Calculated properties

Crystal  Space group  System  Method  Intraband plasma frequency [eV]
Na4PdAuH4  #123  wavelength: 633, thickness: 10  r2SCAN, from the optical spectrum  4.03
LiPt2Zn  #123  wavelength: 633, thickness: 10  r2SCAN, from the optical spectrum  6.79
LuGe3  #63  -  r2SCAN+rVV10, from the optical spectrum  5.55
Li2ZnGa2  R-3m  -  r2SCAN, from the optical spectrum  6.60
CaNbPt  #216  -  r2SCAN, from the optical spectrum  2.40
CaPd2In  #225  wavelength: 633, thickness: 10  PBE, from the optical spectrum  6.65
MgAgSb  F-43m  -  r2SCAN, from the optical spectrum  2.48
Th2RuI2  #164  -  r2SCAN, from the optical spectrum  1.70
Ni2GaAl2Si  #115  -  r2SCAN, from the optical spectrum  7.10
Y2SbTe5  #38  wavelength: 800, thickness: 10  PBEsol, from the optical spectrum  4.53
Pd3C2O2  P-31m  wavelength: 775, thickness: 10  r2SCAN+rVV10, from the optical spectrum  3.78
Y3C  C2/m  wavelength: 633, thickness: 10  r2SCAN+rVV10, from the optical spectrum  2.16
MgCuGa  #74  -  r2SCAN, from the optical spectrum  6.26
Y3GeC  Pm-3m  -  r2SCAN, from the optical spectrum  3.44
Ca2PdIn  #225  -  r2SCAN, from the optical spectrum  6.13
YSbTe  #129  -  r2SCAN+rVV10, from the optical spectrum  4.51